When the 99Ru Mössbauer spectrum of tetragonal Ge3Ru4Sc in I4/mmm is calculated with r²SCAN, the isomer shift (IS) at the Ru site relative to Ru metal is -0.59 mm/s, the nuclear quadrupole coupling constant of ruthenium is -0.10 mm/s, the EFG V_zz (Ru) is -1.33 ×10²¹ V/m² and the EFG asymmetry parameter η at the Ru site is 0.48. When rhombohedral AgAl2Cu3Ir2 in R3m is calculated with mBEEF, the theoretical band gap is 0.0 eV. When orthorhombic RhS3TlU in Cmcm is calculated with r²SCAN, the V/N is 23 Å³/atom. When Na2NiTeO6 in P-31c is calculated with r2SCAN+U shifted to the HSE06 gap, the E_onset (direct absorption, α = 1/μm) is 3.38 eV, the theoretical optical absorption onset relative to E_g is 0.11 eV, the E_onset (direct absorption, α = 10/μm) is 3.47 eV, the α at 589 nm (direct transitions only) is 0.00 per μm and the ideal solar cell efficiency for a 0.5 μm thick absorber with direct absorption only is 1.8 %. We ran r²SCAN on tetragonal AuBa2La in P4/mmm and found that its formation energy from the elements is -0.3 eV atom⁻¹. We ran r2SCAN+rVV10 on monoclinic BiBr6LiTl2 in P21/c and found that its n(Tl 6s) per atom summed over filled states is 2.0, its VBM-referenced center of mass of the occupied Tl 6s partial DOS is -3.23 eV, its n(Tl 6p) per atom summed over filled states is 0.8, its n(Bi 6s) per atom summed over filled states is 2.0, its VBM-referenced center of mass of the occupied Bi 6s partial DOS is -9.49 eV and its n(Bi 6p) per atom summed over filled states is 2.0. When rhombohedral Cu2O24P6SbTi3 in R3 is calculated with r2SCAN+U, the EFG V_zz (Sb) is 0.32 ×10²¹ V/m², the EFG asymmetry parameter η at the Sb site is 0.00, the magnitude of the Sb quadrupole coupling constant is 4.20 MHz and the highest-frequency Sb NQR line is 1.26 MHz. We ran r²SCAN on orthorhombic CoGa3Ti4 in Pmm2 and found that its minimum Ti–Co interatomic distance is 2.32 Å, its d_NN(Ga–Ga) is 2.55 Å, its minimum Co–Ga interatomic distance is 2.56 Å and its minimum Ti–Ga interatomic distance is 2.62 Å. When hexagonal β-CCuNS is calculated with r²SCAN (remark: signs depend on the cell's orientation), the ionic Pockels tensor component r33^ion is -0.91 pm/V, the ionic Pockels tensor component r13^ion is 0.29 pm/V and the ionic Pockels tensor component r51^ion is -0.15 pm/V. We ran r2SCAN+rVV10 on orthorhombic Cd2HgTe3 in Cmc21 (at 300 K) and found that its heat-carrier mean free path (median) is 20 nm, its median velocity of the phonons responsible for heat conduction is 1.3 km s⁻¹ and its median τ_ph (heat carriers) is 18 ps. We ran r2SCAN+rVV10 on triclinic C26H20N4O18Tb2 in P-1 and found that its stiffness coefficient c11 is 37.4 GPa, its stiffness coefficient c12 is 15.1 GPa, its stiffness coefficient c13 is 20.3 GPa, its stiffness coefficient c22 is 67.2 GPa, its stiffness coefficient c23 is 15.5 GPa and its stiffness coefficient c33 is 27.5 GPa. We ran r2SCAN+rVV10 with HSE06 band edges on the hexagonal Co (0001)/cubic CdSe (110) contact (remark: this method failed a lab check: a barrier's change between two metals on one substrate) and found that its Schottky barrier Φ_n is -0.338 eV and its Schottky barrier Φ_p is 1.73 eV. We ran r2SCAN+rVV10 on C16H15IN2 in P-1 and found that its minimum H–N interatomic distance is 1.02 Å, its minimum C–H interatomic distance is 1.08 Å, its minimum C–N interatomic distance is 1.35 Å, its d_NN(C–C) is 1.36 Å and its minimum H–I interatomic distance is 2.61 Å. When Hf5N4 in I4/m is calculated with r²SCAN, the unscreened intraband plasma energy is 3.90 eV, the lowest principal unscreened plasma frequency is 2.94 eV, the lowest plasmon energy is 19.43 eV, the plasmonic quality factor −ε_1/ε_2 at 633 nm is 0.03, the solar absorptivity of the opaque material is 38 % and the fraction of daylight transmitted by a 10-nm-thick film is 20 %. When monoclinic CaGe2MnO7 in C2 is calculated with r2SCAN+U, the electron effective mass m_n* (density of states) is 2.5 m_e, the effective density of states for electrons at T = 300 K is 1e+20 cm⁻³, the splitting between the lowest CB and the next like-spin CB is 0.55 eV, the spin splitting between the conduction band edges is 1.52 eV, the effective mass (holes) is 5.2 m_e and the hole density-of-states effective mass is 4.9 m_e. We ran r²SCAN on tridymite-type AlO4P in P63mc and found that its average net Bader charge per Al atom is 2.62 e, its average net Bader charge per P atom is 3.97 e and its average net Bader charge per O atom is -1.65 e.